First-principles data

Sc₄ZnSe₂S (P2/m) / r2SCAN meta-GGA / ħω_p (intraband, unscreened) 2.79 eV / minimum unscreened plasma energy over polarizations 2.48 eV / lowest plasmon energy ħω_pl 17.77 eV / plasmonic FOM (−Re ε/Im ε) at 633 nm 0.08 / solar-weighted absorptance of an optically thick sample 52 % / T_lum (film thickness 10 nm) 44 %
Sn₃RuLa₄ (Pmm2) / r2SCAN meta-GGA / D(E_F) with spin-orbit interaction 0.57 per eV per atom
cadmium telluride, cadmium–tellurium divacancy (V_Cd–V_Te) / r2SCAN meta-GGA / binding energy of the complex ((V_Cd-V_Te)⁺² from V_Cd⁰ + V_Te⁺², > 0 is attractive) 0.73 eV / binding energy of the complex ((V_Cd-V_Te)⁰ from V_Cd⁻² + V_Te⁺², > 0 is attractive) 1.59 eV
CsCdAsSe3 (P21/c), V on As's site, in the growth that favours it most / r2SCAN+rVV10 with HSE06 band edges / ΔE_f(q = +2) with the Fermi energy at the VBM -0.14 eV / ΔE_f(q = +1) with the Fermi energy at the VBM 0.34 eV / ΔE_f(q = -1) with the Fermi energy at the VBM 3.44 eV / ΔE_f(q = -2) with the Fermi energy at the VBM 5.53 eV / ΔE_f(q = -3) with the Fermi energy at the VBM 7.93 eV / ΔE_f(q = -4) with the Fermi energy at the VBM 10.85 eV
Heusler FeCo₂Si / DFT (PBEsol) / spin-resolved λ_tr for the minority channel 0.90
Cr₃GaMn₂Se₈ (R3̄m), (112̄0) face, terminated by half a layer of Se over half a layer of Cr, half a layer of Se and Mn₂GaCrSe₄, from the bulk band edges / r2SCAN meta-GGA / surface electron affinity 5.30 eV
CdSiP2 (I-42d) / DFT (PBEsol) / hole eff. mass (directional harmonic avg.) 0.262 m₀; vs measured: hole mass = 0.7 m_e (chalcopyrite)
ZrMnBr₆ (P3̄1c) / r2SCAN+U+rVV10 / electron density-of-states effective mass 9.7 m₀ / effective conduction band density of states (300 K) 7.6e+20 cm⁻³ / gap to the next-higher conduction band in the same spin channel 0.01 eV / hole effective mass m_p* 8.8 m₀ / density of states effective mass of holes 15 m₀ / hole effective density of states (Nv) at 300 K 1.5e+21 cm⁻³
YAg6Al4 (P-6m2) / r2SCAN meta-GGA / CIE L* 82 / a* (CIELAB colour) -1 / colour coordinate b* 5 / CIELAB chroma 5
silver chromium thiophosphate (P2/c) / r2SCAN+rVV10 and PBEsol+U / high-frequency relative permittivity 8.59 / ionic part of the relative permittivity 3.14 / RI 2.93 / linear birefringence 0.961 / sub-gap reflectivity R 0.241 / electronic polarisability 34.7 Å³ per formula unit
NiLaGe₂ (Cmcm), (0 0 1) face, t_film = 6.3 Å / r2SCAN meta-GGA / mean NN distance 2.573 Å / film thickness (nucleus to nucleus) 4.372 Å / minimum nearest-neighbour distance 2.333 Å
melt-quenched amorphous HZO (Hf:Zr = 67:33) / r2SCAN+rVV10 (remark: a learned potential made the glass) / density (d) 8.119 g/cm3 / Young modulus 146.669 GPa / average cation coordination number 6.420 / average bond length d_avg 2.112 Å / E_form -3.702 eV/atom
Ga₇PBi₆ (I4̄m2) / HSE06 hybrid DFT / V/N 30.1 A^3/atom
monoclinic ZrO2 (P21/c), Ge on Zr's site next to interstitial O / HSE06 hybrid DFT / (+1/+2) double donor level above the valence band 0.89 eV / (+1/+2) double donor level below the conduction band 4.32 eV / (0/+1) donor level above the valence band 1.13 eV / (0/+1) donor level below the conduction band 4.08 eV / (-2/0) transition level above the valence band 2.52 eV / (-2/0) transition level below the conduction band 2.69 eV
ordered Mg₀.₂₅Cd₀.₇₅Ge₂ (R3̄m) / DFT (PBEsol) / V/N 21.7 A^3/atom
RhAuTe₂ (R3̄m) / r2SCAN+rVV10 / solar-weighted absorptance of an optically thick sample 58 % / T_lum (film thickness 10 nm) 28 % / width of the energy range where the principal components of Re ε differ in sign 0.00 eV / average interband ε₂ between 800 and 2500 nm 4.2
C₆H₈Li₂O₄ (P1̄) / r2SCAN+rVV10 / convex hull distance ΔE_hull 77 meV atom⁻¹ / cohesion energy 4.77 eV/atom / theoretical density 1.51 g/cm3
orthorhombic tungsten phosphide, +1.5% (001) biaxial strain / DFT (PBEsol) / lowest zone-center optical phonon frequency (negative if imaginary) 125.6 cm^-1
pyrite-type PdN2 (Pa-3), at 300 K / r2SCAN meta-GGA / third-order force as a percentage of the second-order force for classical thermal displacements 20 / percent 4-phonon contribution to τ⁻¹ of heat-carrying phonons 10 / off-diagonal contribution to lattice thermal conductivity in percent 2
Ce₂PbCs₂Se₆ (C2/m) / r2SCAN+rVV10 / principal component of the electric field gradient at the cesium site -9.75 ×10²¹ V/m² / (V_xx − V_yy)/V_zz at the Cs site 0.33 / Cs quadrupolar coupling constant C_Q (absolute value) 0.809 MHz / highest ν_NQR(Cs) 0.171 MHz / principal component of the electric field gradient at the lead site -2.54 ×10²¹ V/m² / (V_xx − V_yy)/V_zz at the Pb site 0.38
SnAg₂GeSe₄ (Pmn2₁) / r2SCAN+rVV10 / hole effective mass along the a axis 0.16 m₀ / hole effective mass along [010] 1.1 m₀ / hole effective mass along the c axis 3.3 m₀
Pb₂Nb₄C₃ (P3̄m1) / r2SCAN+rVV10 / theoretical density 9.40 g/cm3 / decomposition energy ΔE_d (compound minus competing phases) 73 meV atom⁻¹ / cohesion energy 6.74 eV/atom / electronic DOS g(E_F) 0.33 per eV per atom
Pmc21 AlInN2(010) [wurtzite (10-10)] on Pna21 ZnGeN2(100) / r2SCAN+rVV10 / separation work 3.87 J/m2 / shortest film–substrate distance 1.91 Å / interfacial dipole -0.846 eV
zirconium monochloride (R3̄m) / r2SCAN+rVV10 (remark: metallic, and in good metals electrons carry most of the heat) / Pugh's ductility index (B/G) 2.41 / P-wave velocity V_P 3.81 km s⁻¹ / transverse sound velocity 1.97 km s⁻¹ / average sound velocity 2.21 km s⁻¹ / Θ_D 232 K / glass limit of κ_lat 0.54 W m⁻¹ K⁻¹
Y3Ga3Ge (Imm2) / r2SCAN meta-GGA / enthalpy of formation -0.80 eV/atom
ordered Zr₀.₅Ti₁.₅Rh (P4mm) / r2SCAN meta-GGA / principal component of the electric field gradient at the zirconium site 0.34 ×10²¹ V/m² / (V_xx − V_yy)/V_zz at the Zr site 0.00 / Zr quadrupolar coupling constant C_Q (absolute value) 1.45 MHz / highest ν_NQR(Zr) 0.436 MHz
zinc aluminum selenide (P4̄2m), under uniaxial strain of -0.75% in the [110] direction / r2SCAN meta-GGA / ε(0) 8.5
Ir(110)/1L-GaSe contact / r2SCAN+rVV10 / rigid work of separation 1.346 J/m2 / interlayer distance 2.267 Å / work function Φ of the contact 4.860 eV
ordered Hg₀.₂₅Zn₀.₇₅Te (Pmn2₁), Zn vacancy (V_Zn), Wyckoff site 2a, (x, y, z) = (0, 0.83, 0.5), atomic chemical potentials minimizing the defect formation energy / r2SCAN+rVV10 with HSE06 band edges / ΔE_f(q = +2) with the Fermi energy at the VBM 1.96 eV / ΔE_f(q = +1) with the Fermi energy at the VBM 1.46 eV / ΔE_f(q = 0) with the Fermi energy at the VBM 1.20 eV / ΔE_f(q = -1) with the Fermi energy at the VBM 1.70 eV / ΔE_f(q = -2) with the Fermi energy at the VBM 1.99 eV
YTb₂Li₃Se₆ (C2/m) / r2SCAN meta-GGA / electron effective mass m* 0.45 m₀
AlCuSc₂ (P4/mmm), (0 0 1) face, terminated by Sc over Cu / r2SCAN meta-GGA / work function 3.51 eV
IrRh₂Mg₃Y₃ (P6̄2m) / r2SCAN meta-GGA / optical reflectivity R at 450 nm 54 % / optical reflectivity R at 550 nm 56 % / optical reflectivity R at 633 nm 59 % / optical reflectivity R at 650 nm 60 %